Simulation summary

Formula & Space group & System & Method & Result \\
\hline
tetragonal AlVHf$_{2}$ & #123 & - & r²SCAN & shear modulus 60.7 GPa; Young's modulus 156 GPa; Poisson ratio 0.29; density 9.72 g/cm³; hydrostatic bulk modulus 122 GPa; universal anisotropy index 1.2 \\
rhombohedral AcGa$_{3}$B$_{4}$O$_{12}$ & #155 & - & r²SCAN & electron density of states mass 0.55 m_e; effective density of conduction states at 300 K 1e+19 per cm³; distance to the next conduction band 1.74 eV; hole mass 3.8 m_e; hole density of states mass 4.8 m_e; effective density of valence states at 300 K 2.7e+20 per cm³ \\
orthorhombic Fe$_{3}$La$_{2}$CaO$_{9}$ & #62 & - & r²SCAN+U & largest spin moment within a sphere 3.90 μB; mean spin splitting in the top 1 eV of filled states 0.016 eV; mean spin splitting in the bottom 1 eV of empty states 0.004 eV; best other order less best altermagnet 10 meV per magnetic atom \\
monoclinic Au$_{3}$Pd$_{2}$Mg$_{4}$ & #12 & - & r²SCAN & resistivity times mean free path along worst axis 14.4 ×10⁻¹⁶ Ω m² \\
tetragonal MnCoMg$_{14}$O$_{16}$ & #123 & - & HSE06 & calculated band gap 3.61 eV \\
rhombohedral ZnSnS$_{2}$ & #160 & - & LC-ωPBE & calculated band gap 5.85 eV \\
monoclinic vanadium pentoxide (V$_{2}$O$_{5}$) & #9 & - & r²SCAN & electron mass (at 30° from c) 0.80 m_e; electron mass (along b) 2.1 m_e; electron mass (at 30° from the normal to the bc plane) 4.0 m_e \\
orthorhombic EuK$_{2}$F$_{6}$ & #71 & - & r²SCAN & mean Bader charge (K) 0.90 e; mean Bader charge (Eu) 2.46 e; mean Bader charge (F) -0.71 e \\
Ra3Te2Se & P-3m1 & - & r²SCAN+rVV10 & nearest neighbours (Ra–Se) 3.45 Å; nearest neighbours (Ra–Te) 3.58 Å \\
monoclinic Ti$_{3}$O$_{3}$N$_{2}$ & #8 & - & r²SCAN & largest Pockels coefficient 7.21 pm/V; largest n3r 158 pm/V; largest n3r over the permittivity along the field 3.50 pm/V \\
tetragonal ZnV$_{4}$ & #139 & - & r²SCAN & states at the Fermi level per eV per atom of its element (V 3d) 1.03; states at the Fermi level per eV per atom of its element (Zn 3d) 0.024 \\
Y$_{0.35}$Sc$_{0.65}$VO$_{4}$ & #88 & random solid solution & HSE06 & gaps to the conduction edge at other points (near k = (0.01, 0.27, 1)) 4.33 eV \\